Within GGA-PBEsol, the $\mathrm{Pb_{Sn}}$ defect in Sn$_{3}$Zr$_{5}$C (space group P6$_{3}$/mcm) (1-in-12 replacement) is found to have a substitution energy E$_{sub}$ of 0.77 eV. BeTe(110) on CdSnP$_{2}$(110), lattice match 4 was studied in r2SCAN+rVV10 with HSE06 band edges (remark: this method missed its lab check), where its ΔE$_{v}$ (BeTe relative to CdSnP$_{2}$) equals -0.14 eV and its ΔE$_{c}$ (BeTe relative to CdSnP$_{2}$) equals 1.05 eV. Sc2Zr2Co3 (space group I213) was studied in r2SCAN meta-GGA, where its size of the Zr NMR quadrupolar coupling C$_{Q}$ equals 15.7 MHz, its highest-frequency Zr NQR line equals 4.69 MHz, its electric field gradient V$_{zz}$ at Co equals -3.97 ×10²¹ V/m², its asymmetry parameter of the electric field gradient at Co equals 0.51, its size of the Co NMR quadrupolar coupling C$_{Q}$ equals 40.3 MHz and its highest-frequency Co NQR line equals 8.40 MHz. Within r2SCAN meta-GGA, SnBe$_{2}$GeAs$_{4}$ (space group I$\bar{4}$) (at T = 600 K) is found to have a phonon thermal conductivity in the a direction inside one 100 nm grain of 6.4 W m-1 K-1, a lattice thermal conductivity κ$_{L}$ of an individual 100 nm crystallite along the b axis of 6.4 W m-1 K-1 and an intragranular κ$_{lat}$ along the c axis (grain size 100 nm) of 5.2 W m-1 K-1. Electrons in the conduction band of BeCd$_{3}$Te$_{4}$ (space group P$\bar{4}$3m) was studied in r2SCAN with spin–orbit coupling, where its Seebeck coefficient (1e+18 cm⁻³ doping, 600 K) equals -326 μV/K, its Seebeck coefficient (1e+19 cm⁻³ doping, 600 K) equals -149 μV/K and its Seebeck coefficient (1e+20 cm⁻³ doping, 600 K) equals -58 μV/K. Within HSE06 hybrid DFT, the $\mathrm{Zr_{Si}}$ defect in amorphous SiN$_{1.333}$ (remark: this method missed its lab check in oxides; a learned potential made the glass) is found to have a std. dev. over sites, vertical level vs. VBM, -1 → 0 of 0.22 eV. Ca3ZnAl (space group Cmcm) was studied in r2SCAN meta-GGA, where its bare plasma frequency ω$_{pl}$ equals 3.83 eV, its root-mean-square Fermi velocity equals 5.00 ×10⁵ m/s, its λ × ρ$_{0}$ equals 18.0 ×10⁻¹⁶ Ω m², its min. plasma freq. equals 3.69 eV, its ω$_{p}$,max equals 4.10 eV and its figure of merit ρλ along the optimal transport axis equals 16.0 ×10⁻¹⁶ Ω m². Ga$_{4}$Eu$_{3}$Ge$_{6}$ (space group C2/m) was studied in r2SCAN meta-GGA, where its modulus of rigidity equals 43.1 GPa, its E equals 104 GPa, its Poisson's ratio (μ) equals 0.21, its density equals 6.85 g/cm3, its bulk modulus equals 60.1 GPa and its universal elastic anisotropy index equals 0.26. The (101) face of Zn$_{4}$PtY$_{5}$ (space group P4/mmm) (6.9 Å slab) was studied in HSEsol (remark: doubtful: it includes the strain energy of another functional's geometry), where its surface formation energy equals 1.34 J/m2. SrAu3 (space group R-3m) was studied in BEEF-vdW, where its volume equals 25.4 Å³/atom. amorphous SiB$_{1.15}$C$_{0.35}$ (2.492 g/cc) was studied in r2SCAN+rVV10 (remark: a learned potential made the glass; this method failed its lab check; its conductivities tend to be low), where its Allen–Feldman thermal conductivity κ$_{AF}$ at T = 600 K equals 1.05 W m-1 K-1. Within HSE06 with spin–orbit coupling, electrons in AgPdRhO4 (space group Imma) is found to have a Seebeck coefficient (1e+18 cm⁻³ doping, 600 K) of -649 μV/K, a Seebeck coefficient (1e+19 cm⁻³ doping, 600 K) of -453 μV/K, a Seebeck coefficient (1e+20 cm⁻³ doping, 600 K) of -273 μV/K and a Seebeck coefficient (1e+21 cm⁻³ doping, 600 K) of -129 μV/K. Within HSE06 with spin–orbit coupling, electrons in the conduction band of AlAgSeS (space group I2$_{1}$2$_{1}$2$_{1}$) is found to have a Seebeck coefficient (1e+18 cm⁻³ doping, 900 K) of -439 μV/K, a Seebeck coefficient (1e+19 cm⁻³ doping, 900 K) of -246 μV/K and a Seebeck coefficient (1e+20 cm⁻³ doping, 900 K) of -92 μV/K. LuIr2 (space group Fd-3m) was studied in r2SCAN meta-GGA, where its ΔH$_{f}$ equals -0.88 eV/atom. The (0001) face of Ta$_{3}$C$_{2}$ (space group R$\bar{3}$c) (9.9 Å slab) was studied in TM, where its WF equals 4.98 eV. Within r2SCAN+rVV10, KAl$_{2}$(PO$_{4}$)$_{2}$F·4H$_{2}$O (space group Pba2) is found to have an rms atomic displacement of potassium per Cartesian direction at 0 K of 0.063 Å, an rms atomic displacement of aluminum per Cartesian direction at 0 K of 0.045 Å, an rms atomic displacement of hydrogen per Cartesian direction at 0 K of 0.133 Å, an rms atomic displacement of phosphorus per Cartesian direction at 0 K of 0.040 Å, an rms atomic displacement of oxygen per Cartesian direction at 0 K of 0.060 Å and an rms atomic displacement of fluorine per Cartesian direction at 0 K of 0.057 Å. PaCa$_{2}$Rb$_{3}$O$_{6}$ (space group C2/m) was studied in r2SCAN meta-GGA, where its m$_{e}$* (DOS) equals 14 mₑ, its effective density of states for electrons at room temperature equals 1.3e+21 per cm³, its energy separation to the next conduction band equals 0.50 eV, its hole eff. mass equals 4.4 mₑ, its valence-band density-of-states effective mass equals 6.7 mₑ and its 300 K effective density of valence-band states N$_{V}$ equals 4.4e+20 per cm³. The 193Ir Mössbauer effect in IrNa$_{6}$O$_{6}$ (space group R$\bar{3}$) was studied in r2SCAN meta-GGA, where its Ir isomer shift relative to Ir metal equals 0.81 mm/s. Within r2SCAN meta-GGA, VMnLa$_{2}$S$_{6}$ (space group P2$_{1}$/c) is found to have a degree of transport spin polarisation of 100 %. AgSr$_{2}$Cl$_{6}$ (space group P2$_{1}$/c) was studied in r2SCAN+rVV10, where its 300 K effective density of valence-band states N$_{V}$ equals 4.7e+20 per cm³, its separation of the two highest valence bands in the VBM spin channel equals 0.00 eV and its separation of the valence-band edges of the two spin channels equals 0.17 eV. Within GGA-PBEsol, Li$_{2}$MnSiTe$_{4}$ (space group I$\bar{4}$2m) is found to have a C44 of 7.89 GPa, a largest on-site spin moment of 4.040 μB, a Poisson's ratio ν$_{H}$ in the Hill approximation of 0.362, a longitudinal sound velocity v$_{l}$ (polycrystalline) of 3.151 km s⁻¹, a S-wave velocity of the polycrystalline material of 1.463 km s⁻¹ and a Debye characteristic temperature from elastic data of 160.0 K. The (10$\bar{1}$2) face of ordered Hg$_{0.5}$Cd$_{0.5}$Te (space group P3m1) (terminated by a half layer of Cd over Te, from the bulk band edges) was studied in HSE06 hybrid DFT, where its CBM depth below vacuum equals 5.09 eV. AuCa$_{2}$N (space group Cmcm) was studied in r2SCAN meta-GGA, where its magnetic moment per atom equals 0.00 Bohr magnetons per atom. HgAu$_{2}$GeS$_{2}$Se$_{2}$ (space group C2) was studied in TASK, where its calculated min. direct gap equals 2.162 eV. Zn$_{2}$SiSe$_{4}$ (space group I$\bar{4}$) was studied in evGW0 from r2SCAN, where its smallest direct gap from eigenvalue self-consistent GW0 equals 3.32 eV. Within r2SCAN+U+rVV10, NiMo2O7 (space group P-1) is found to have a volume of 12.0 Å³/atom. inverse spinel nickel gallate (space group Imma) was studied in r2SCAN+U and HSE06, where its ε$_{inf}$ equals 3.90, its lattice contribution to the static dielectric constant equals 6.00, its refraction index equals 1.97, its optical birefringence equals 0.016, its below-gap reflectance equals 0.107 and its electronic polarisability equals 8.28 Å³ per formula unit. Within r2SCAN meta-GGA, Ca2Zn3Si (space group Fmmm) is found to have an occupation n_3d per Zn atom of 10, an occupied Zn 3d band center relative to the Fermi level of -7.34 eV, an occupation n_3p per Si atom of 4.2 and an occupied Si 3p band center relative to the Fermi level of -2.22 eV. Within r2SCAN+rVV10 with HSE06 band edges, Rb on Y's site in Rb2YScTe4 (space group P2/m) (in the growth that favours it most) (remark: further charges may be stable) is found to have an E$_{form}$ (E$_{F}$ at midgap) of 1.23 eV. Within HSE06 hybrid DFT, the (210) face of ordered AlSb$_{0.75}$As$_{0.25}$ (space group P$\bar{4}$3m) (terminated by Al over SbAs, from the bulk band edges) is found to have a surface ionization potential (IP) of 5.11 eV. Within r2SCAN+U, VZrSi$_{2}$O$_{7}$ (space group C2) (at T = 600 K) is found to have a lattice thermal conductivity of 3.6 W m-1 K-1, a lattice thermal conductivity without isotope scattering of 3.6 W m-1 K-1, a lattice thermal conductivity at a crystallite size of 100 nm of 2.9 W m-1 K-1, a lattice thermal diffusivity α$_{L}$ of 1.2 mm²/s, a volumetric specific heat at constant volume of 3.10 MJ/(m³ K) and an anharmonic phonon linewidth as a percentage of phonon frequency (weighted by heat capacity) of 4.5. Pb$_{2}$SrO$_{2}$Br$_{2}$ (space group C2/m) was studied in r2SCAN with spin–orbit coupling, where its energy separation of the spin-split valence bands equals 0.00 meV, its valence-band spin-splitting coefficient α equals 0.00 eV Å, its spin splitting of the conduction band equals 0.00 meV and its linear spin-splitting coefficient of the conduction band equals 0.00 eV Å.